At the LDA level, Zr3SnH in Pm-3m, no. 221 shows a volume of the unit cell (5 atoms) of 84.48 Å³. At the PET-MAD-S 1.6+D3(BJ) (machine-learned potential) level, 6H-CdI2 in P-3m1, no. 164 shows a volume of the unit cell (Z = 3) of 319.9 Å³. At the r2SCAN+rVV10 level, Ca2CuSb in Fm-3m, no. 225 shows a volume of the unit cell of 399.5 Å³ and a number of formula units Z of 4. According to r2SCAN, Ag7Cd4AuSi4S16 in I-4, no. 82 has a cell volume V of 1422 Å³, a number of formula units Z of 2 and a volume per atom of 22.22 Å³. According to LDA, Zn3S2Se in P3m1 has a unit-cell volume of 120.0 Å³, a number of formula units Z of 1 and a volume per atom of 20.01 Å³. According to PET-OMat-S (machine-learned potential), Co3Ag in P63/mmc, no. 194 has a unit-cell volume of 101.8 Å³ and a number of formula units Z of 2. According to r2SCAN, NaAsSe2 in R-3m has a conventional cell volume (hexagonal axes) of 275.4 Å³ and a number of formula units Z of 3. At the AM05 level, Sn3Ge8C in P3m1 shows a volume of the conventional unit cell of 288.9 Å³ and a number of formula units Z of 1. At the r2SCAN+rVV10 level, CsHI in Immm, no. 71 shows a unit-cell volume (Z = 4) of 502.7 Å³. According to rigid-ion Morse (force field), Sc2O3 in C2/m, no. 12 has a volume of the conventional unit cell of 243.7 Å³ and a number of atoms in the cell of 20. According to r2SCAN+D3(BJ), Nb2O5 in P21/m has a conventional cell volume (14 atoms) of 174.6 Å³ and a volume per atom of 12.47 Å³. At the r2SCAN level, Al6O8(O2) in C2/m shows a volume of the conventional unit cell (Z = 2) of 286.7 Å³ and a volume per atom of 8.960 Å³.